Computed values

ordered Cd<sub>0.8</sub>Zn<sub>0.2</sub>O in R3m, rhombohedral was studied in HSE06, where its volume of the conventional unit cell (hexagonal axes) equals 462.3 Å³ and its number of atoms in the cell equals 30. Within PBEsol, Cs<sub>2</sub>LiScCl<sub>6</sub> in R-3m, rhombohedral is found to have a cell volume V (hexagonal axes, 60 atoms) of 1602 Å³. Within LDA, WMo3Se8 in P-6m2 is found to have a conventional cell volume of 234.7 Å³, a number of formula units Z of 1 and a volume per atom of 19.56 Å³. Ga<sub>4</sub>Al<sub>3</sub>N<sub>3</sub>Sb<sub>4</sub> in R3m, rhombohedral was studied in PBEsol, where its volume of the unit cell (hexagonal axes, 42 atoms) equals 838.1 Å³. Within r2SCAN, BaCu<sub>2</sub>Al in R-3m, rhombohedral is found to have a unit cell volume (hexagonal axes) of 275.6 Å³, a number of formula units Z of 3 and a volume per atom of 22.97 Å³. TiCoFe<sub>4</sub> in F-43m, cubic was studied in PET-OMat-S (machine-learned potential), where its unit cell volume equals 290.0 Å³ and its number of atoms in the cell equals 24. Sc<sub>4</sub>RuCo in I422, tetragonal was studied in SOGGA, where its cell volume V (Z = 2) equals 222.4 Å³. Te<sub>11</sub>Cl<sub>2</sub> in C2, monoclinic was studied in r2SCAN+D3, where its volume of the conventional unit cell (26 atoms) equals 879.6 Å³ and its volume per atom equals 33.83 Å³.